Calculated properties

compound, symmetry, theory, remark, "E_mix (ref. BaIBr and SrIBr, both Pnma) [meV/atom]"
Ba1 Br4 I4 Sr3, "Pm, monoclinic", r2SCAN+D3(BJ), doubtful: it includes the strain energy of another functional's geometry, 4.001